DFT results

| Crystal | Symmetry | Theory | Remark | Result |
|---|---|---|---|---|
| SnSi3Ge4 | R3m | PET-MAD-S 1.6 (machine-learned potential) | - | unit-cell volume (hexagonal axes, 24 atoms) 554.9 Å³ |
| In2AlGaP3As | Cm | GFN1-xTB (tight binding) | - | unit-cell volume 382.0 Å³; number of formula units Z 2; volume per atom 23.88 Å³ |
| CuZnVO4 | P4122 | PBE+U | - | unit-cell volume 306.0 Å³; number of formula units Z 4 |
| SOI2 | P21/m | LDA | doubtful | unit-cell volume 202.8 Å³; number of formula units Z 2 |
| Ag3NbS2Se2 | Cmm2 | PBEsol | - | unit-cell volume 431.9 Å³; number of formula units Z 2; volume per atom 26.99 Å³ |
| Ta(SeO3)F3 | P3 | r2SCAN+rVV10 | - | unit-cell volume 112.3 Å³; number of atoms in the cell 8; volume per atom 14.04 Å³ |
| TiBr2 | P-3m1 | rVV10 | - | unit-cell volume 76.20 Å³; number of atoms in the cell 3 |
| Zr4GeN2 | Cmcm | r²SCAN | - | unit-cell volume 436.0 Å³; number of formula units Z 4 |
| Zn2SnO4 | Pbam | r2SCAN+rVV10 | - | unit-cell volume (Z = 2) 160.0 Å³; volume per atom 11.43 Å³ |
| YAu3 | Pmmn | r2SCAN+rVV10 | - | unit-cell volume (8 atoms) 155.8 Å³ |
| Cu2In3Sn | R3m | r²SCAN | - | unit-cell volume (hexagonal axes) 379.6 Å³; number of atoms in the cell 18 |
| IrCu2Al3 | P4/mmm | PBEsol | - | unit-cell volume (6 atoms) 78.47 Å³ |
| FeSO4 | Pmn21 | HSE06 | not the ground state | unit-cell volume (Z = 2) 135.8 Å³; volume per atom 11.32 Å³ |
| Bi4Se3 | R-3m | rev-vdW-DF2 | - | unit-cell volume (hexagonal axes) 1294 Å³; number of formula units Z 6 |
| RhPb | P63/mmc | PET-OMat-S (machine-learned potential) | - | unit-cell volume 85.07 Å³; number of atoms in the cell 4 |
| TaOF3 | I-43m | r2SCAN+D4 | - | unit-cell volume (Z = 8) 546.4 Å³; volume per atom 13.66 Å³ |